DFT results

At the PBEsol level, YNaSn2S4 (space group No. 10) shows a unit cell volume (8 atoms) of 183.6 Å³ and a volume per atom of 22.95 Å³.

According to r2SCAN, GaInO3 (space group No. 148) has a unit cell volume (hexagonal axes) of 333.8 Å³ and a number of atoms in the cell of 30.

At the PBEsol level, In4BP4Bi (space group No. 44) shows a unit-cell volume (Z = 2) of 481.7 Å³.

At the PBEsol level, LiMg (space group No. 187) shows a cell volume of 41.90 Å³ and a number of formula units Z of 1.

At the HSE06 level, TlYbSe2 (space group P63/mmc) shows a cell volume of 225.0 Å³ and a number of atoms in the cell of 8.

According to SevenNet-l3i5 (machine-learned potential), CsKPtH2 (space group No. 160) has a unit cell volume (hexagonal axes) of 455.2 Å³ and a number of atoms in the cell of 15.

According to PBEsol, KCrO2 (space group No. 12) has a unit-cell volume (8 atoms) of 93.55 Å³ and a volume per atom of 11.69 Å³.

At the r2SCAN+rVV10 level, ordered CdTe0.75S0.25 (space group No. 121) shows a unit cell volume (16 atoms) of 511.0 Å³.